Calculated properties

triclinic C₈H₂₆Al₂N₄ in P1̄, triclinic (+1% biaxial strain in the (001) plane) was studied in r2SCAN+D3(BJ), where its conduction-band effective mass equals 1.16 m_0.
monoclinic RuYCa₂O₆ in Pc, monoclinic was studied in r²SCAN, where its conduction-band effective mass equals 8.50 m_0.
orthorhombic CdLaCsTe₃ in Cmcm, orthorhombic was studied in r2SCAN+rVV10, where its conduction-band effective mass equals 0.71 m_0.
rhombohedral CrAl₃S₆ in R3, rhombohedral was studied in r²SCAN, where its conduction-band effective mass equals 2.50 m_0.
Within r2SCAN+U, MnNb3O6 in C2/m is found to have a conduction-band effective mass of 2.40 m_0.
Within r²SCAN, Sr3Sc(BO3)3 in R-3 is found to have a conduction-band effective mass of 20.00 m_0.
Within r2SCAN+U+rVV10, monoclinic Ti₂LiCl₆ in C2/m, monoclinic is found to have a conduction-band effective mass of 14.00 m_0.
Within GLLB-SC, beta-beryllia (-3% uniaxial strain along [100], other dimensions held) is found to have a conduction-band effective mass of 0.61 m_0.